With Meep, on r2SCAN+rVV10 with the gap of HSE06, we obtain for SrBi2O(BO3)2 (#176) an efficiency of a flat lens's zone at 532 nm of 38.4 %.